Computed values

Crystal & Space group & System & Theory & Remark & Result \\
\hline
La₃SmN₄ & No. 13 & - & HSE06 hybrid DFT & 4f levels left out & calculated band gap 0.82 eV \\
BaGdO₂ & No. 166 & - & r2SCAN meta-GGA & - & bulk modulus 104 GPa \\
W3MoSe8 & P-6m2 & +2.4% biaxial strain in the (0001) plane, other dimensions held & rVV10 & - & lowest optical phonon at the zone centre (negative if imaginary) 12.93 cm⁻¹ \\
Cu₅SeS₄ & No. 164 & - & r²SCAN+rVV10 & - & density 5.07 g/cm³; energy above competing phases 9 meV/atom; cohesive energy 3.83 eV/atom; states at Fermi level 0.55 per eV per atom \\